Computed values

B1 Cu1 Hg2 S4 (I-4, No. 82), (100) facet, top layer S, then S, from the bulk band edges
functional: DFT-r2SCAN
surface electron affinity: 4.47 eV

Ag4 Bi2 Cd1 Cr16 O56 Pb1 (I4, No. 79)
functional: DFT-r2SCAN
heat of formation: -1.56 eV/atom